Formula	Symmetry	Method	Result
YLa2Ga3	P4/mmm, tetragonal	r2SCAN+SOC	volume of the unit cell (Z = 1) 152.4 Å³
Mg8SeTe7	Pmm2	PET-OMat-S+D3(BJ) (machine-learned potential)	volume of the unit cell (16 atoms) 512.7 Å³
Rb2SnI6	Fm-3m, cubic	PET-OMat-S (machine-learned potential)	volume of the unit cell (Z = 4) 1687 Å³; volume per atom 46.85 Å³
TaWCo6	P4/mmm, tetragonal	DFT-r2SCAN	volume of the unit cell 91.68 Å³; number of atoms in the cell 8; volume per atom 11.46 Å³
Ca2HfTeO6	C2/m, monoclinic	DFT-PBE	volume of the unit cell (20 atoms) 275.3 Å³
HgTaPd	P4/nmm, tetragonal	DFT-r2SCAN	volume of the unit cell (6 atoms) 110.3 Å³; volume per atom 18.39 Å³
Li3Bi2Te	P4/nmm, tetragonal	r2SCAN+rVV10	volume of the unit cell (12 atoms) 306.1 Å³; volume per atom 25.51 Å³
La2TiPt4Ga3	P-4m2, tetragonal	DFT-r2SCAN	volume of the unit cell 196.7 Å³; number of atoms in the cell 10
Nb2CrMn3	P4/mmm	MACE-MPA-0 (machine-learned potential)	volume of the unit cell (Z = 1) 81.73 Å³
HoFeC2	Cc, monoclinic	DFT-r2SCAN	volume of the unit cell (Z = 4) 193.4 Å³; volume per atom 12.09 Å³
Sc3RhCu2Al3	P-62m, hexagonal	AM05	volume of the unit cell 149.1 Å³; number of formula units Z 1
BaPtO3	Cmcm	DFT-r2SCAN	volume of the unit cell (Z = 4) 275.5 Å³; volume per atom 13.77 Å³
Rb2NaLuF6	Fm-3m	r2SCAN+rVV10	volume of the unit cell 658.8 Å³; number of atoms in the cell 40; volume per atom 16.47 Å³
Ba2CN2BrCl	P1, triclinic	DFT-HSE06	volume of the unit cell 182.1 Å³; number of formula units Z 1
Bi3Se3O	P6_3/m, hexagonal	SevenNet-0 (machine-learned potential)	volume of the unit cell (14 atoms) 400.2 Å³
WMo3S8	P-6m2, hexagonal	PBE+D3(BJ)	volume of the unit cell 207.6 Å³; number of formula units Z 1
Ba3In2Sb4	Pnnm	r2SCAN+rVV10	volume of the unit cell 679.0 Å³; number of atoms in the cell 18
TaCrH	Amm2, orthorhombic	DFT-PBE	volume of the unit cell (6 atoms) 64.28 Å³
CsLiHgS2	I-4m2, tetragonal	PET-MAD-S 1.6 (machine-learned potential)	volume of the unit cell (10 atoms) 261.3 Å³
Mo3AlGa2Sb3	Fmm2	DFT-PBEsol	volume of the unit cell 608.3 Å³; number of formula units Z 4; volume per atom 16.90 Å³
TiMo2TaSi4	Pmm2, orthorhombic	DFT-r2SCAN	volume of the unit cell (8 atoms) 118.9 Å³; volume per atom 14.87 Å³
AuCu4Ni2	P-1	DFT-HSE06	volume of the unit cell (7 atoms) 86.22 Å³
rhombohedral perovskite CsGeI3	-	SOGGA	volume of the unit cell (hexagonal axes, Z = 3) 584.1 Å³
HfTa	Pm-3m	SevenNet-0 (machine-learned potential)	volume of the unit cell 40.19 Å³; number of formula units Z 1